Sc2HfCu in P4/mmm was studied in HSE12s+SOC, where its frequency of the lowest Γ-point optical mode (negative values denote imaginary frequencies) equals 90.98 cm⁻¹.
NiTiZr in P4/nmm was studied in HSE06, where its frequency of the lowest Γ-point optical mode (negative values denote imaginary frequencies) equals 62.54 cm⁻¹.
MgHg2Se2Te in Cm was studied in PBEsol, where its frequency of the lowest Γ-point optical mode (negative values denote imaginary frequencies) equals 24.06 cm⁻¹, its mean κ_lat (T = 300 K) equals 1.055 W m⁻¹ K⁻¹ and its Tr(κL)/3 at 300 K with zero isotopic mass variance equals 1.059 W m⁻¹ K⁻¹.
rock-salt YN in Fm-3m (+1.2% [001]/[110] shear strain) was studied in r2SCAN, where its frequency of the lowest Γ-point optical mode (negative values denote imaginary frequencies) equals 196.9 cm⁻¹.
CdCu2SiS2Te2 in C2 (under uniaxial strain of -1% in the [001] direction) was studied in PBEsol, where its frequency of the lowest Γ-point optical mode (negative values denote imaginary frequencies) equals 49.92 cm⁻¹.
Within HSE06, AlZnCa in F-43m is found to have a frequency of the lowest Γ-point optical mode (negative values denote imaginary frequencies) of 154.8 cm⁻¹.
Within PBEsol, calcite-type GaBO3 in R-3c (-0.8% uniaxial strain along [0001]) is found to have a frequency of the lowest Γ-point optical mode (negative values denote imaginary frequencies) of 216.7 cm⁻¹, a mean κ_lat (T = 300 K) of 17.68 W m⁻¹ K⁻¹, a lattice thermal conductivity perpendicular to the c axis at 300 K of 17.32 W m⁻¹ K⁻¹, a c-axis phonon thermal conductivity κph at T = 300 K of 18.40 W m⁻¹ K⁻¹ and a Tr(κL)/3 at 300 K with zero isotopic mass variance of 17.98 W m⁻¹ K⁻¹.
Within SevenNet-0 (machine-learned potential), GaRh2BaAs in I4mm is found to have a frequency of the lowest Γ-point optical mode (negative values denote imaginary frequencies) of 61.46 cm⁻¹.
HgBeGeS4 in I-4 was studied in HSE06, where its frequency of the lowest Γ-point optical mode (negative values denote imaginary frequencies) equals 60.39 cm⁻¹.
Zn3CdBeSe5 in Imm2 was studied in PBEsol, where its frequency of the lowest Γ-point optical mode (negative values denote imaginary frequencies) equals 39.85 cm⁻¹.
Within r2SCAN+D3(BJ), Ga2Te5 in Cmc21 is found to have a frequency of the lowest Γ-point optical mode (negative values denote imaginary frequencies) of 17.12 cm⁻¹.
Within r2SCAN, Al4P3As in P-4m2 (-1.6% uniaxial strain along [100]) is found to have a frequency of the lowest Γ-point optical mode (negative values denote imaginary frequencies) of 101.7 cm⁻¹, a mean κ_lat (T = 300 K) of 54.91 W m⁻¹ K⁻¹, a lattice thermal conductivity perpendicular to the c axis at 300 K of 62.11 W m⁻¹ K⁻¹, a c-axis phonon thermal conductivity κph at T = 300 K of 40.50 W m⁻¹ K⁻¹ and a Tr(κL)/3 at 300 K with zero isotopic mass variance of 54.91 W m⁻¹ K⁻¹.
Within MACE-MPA-0 (machine-learned potential), AlTl3In3As7 in R3m is found to have a frequency of the lowest Γ-point optical mode (negative values denote imaginary frequencies) of 16.23 cm⁻¹.
HfMn2GeN4 in Cm was studied in PBEsol (remark: not the ground state), where its frequency of the lowest Γ-point optical mode (negative values denote imaginary frequencies) equals -161.0 cm⁻¹.
IrAsTe in Pmn21 ((100) plane strained biaxially by +2%, remaining dimensions unchanged) was studied in PBEsol, where its frequency of the lowest Γ-point optical mode (negative values denote imaginary frequencies) equals 93.50 cm⁻¹.
Zr3Y in P4/mmm was studied in HSE06, where its frequency of the lowest Γ-point optical mode (negative values denote imaginary frequencies) equals 72.20 cm⁻¹.
Within r2SCAN, Zr3N in P6322 is found to have a frequency of the lowest Γ-point optical mode (negative values denote imaginary frequencies) of 102.8 cm⁻¹.
Within r2SCAN, NiAs-type PdTe is found to have a frequency of the lowest Γ-point optical mode (negative values denote imaginary frequencies) of 72.83 cm⁻¹.
Within BEEF-vdW, Na2AgAsSe4 in I-4 (remark: doubtful: the result may have an error that comes from the set-up or the analysis) is found to have a frequency of the lowest Γ-point optical mode (negative values denote imaginary frequencies) of -39.07 cm⁻¹.
Within LDA, AlSc4YN6 in P-3m1 is found to have a frequency of the lowest Γ-point optical mode (negative values denote imaginary frequencies) of 111.3 cm⁻¹.
AlMo2Ti in Ama2 was studied in EAM (force field), where its frequency of the lowest Γ-point optical mode (negative values denote imaginary frequencies) equals 136.3 cm⁻¹.
Within LDA, black P (+3% [100]/[001] shear strain) is found to have a frequency of the lowest Γ-point optical mode (negative values denote imaginary frequencies) of 106.4 cm⁻¹.
Within r2SCAN, ordered IrPTe0.75S0.25 in R3 ((0001) in-plane biaxial strain of +3%) is found to have a frequency of the lowest Γ-point optical mode (negative values denote imaginary frequencies) of 93.84 cm⁻¹.
MgC2 in P42/mnm ((001) in-plane biaxial strain of +1%) was studied in PBEsol, where its frequency of the lowest Γ-point optical mode (negative values denote imaginary frequencies) equals -97.96 cm⁻¹, its ⟨ε∞⟩ equals 4.232, its directionally averaged long-wavelength refractive index equals 2.057 and its double refraction (ne − no) equals -0.171.